Computed values

With DFT-HSE06, we obtain for La2GaAl2Ge (space group P-6m2) (+1% biaxial strain in the (0001) plane) a mean atomic volume of 24.3 A^3/atom.